Mn6Sc2O9 (space group P-31m) / r²SCAN / incompressibility 140 GPa
ScHfIr6 (space group P4/mmm) / r²SCAN / Sc-site V_zz 0.02 ×10²¹ V/m²
Ge2Sn (space group I41/amd) / HLE17 / density of states within about 0.2 eV of the Fermi energy 0.048 states/eV per atom
Y2Ta4Al3C3 (space group C2/c) / r²SCAN / N(E_F) 0.43 per eV per atom
Ca3Ti2O7 (space group Cmc21), O 1s XPS peak / HSE / binding energy relative to the valence band maximum 526.07 eV
Hf6PdIn2 (space group P-62m) / r²SCAN / plasma energy 3.65 eV / RMS Fermi velocity 3.97 ×10⁵ m/s / ρ_0λ product 15.6 ×10⁻¹⁶ Ω m² / ħω_p,min 1.62 eV / ω_p,max 5.89 eV / ρλ along the most favorable axis 6.29 ×10⁻¹⁶ Ω m²
BaPtInSn2 (space group Imm2) / GGA-PBEsol / V/N 26.4 Å³ per atom
Zn3S2Te (space group P3m1), -1.5% biaxial strain in the (0001) plane / r²SCAN / V/N 21.9 Å³ per atom
VTe2 (vanadium(IV) telluride) (space group P63mc) / r2SCAN+D3(BJ) / enthalpy of formation -0.42 eV per atom
cubic perovskite BaNbO3 (space group Pm-3m), (110) facet / r2SCAN+rVV10 / surface energy per unit area 1.76 J/m2
ordered In2.5Ga0.5Sn2 (space group P4/mmm) / r²SCAN / calculated density 7.10 g/cm^3
amorphous Al50Nb35Ti15 oxide / r2SCAN+rVV10 (remark: a learned potential made the glass) / mass density (ρ) 3.95 g/cm^3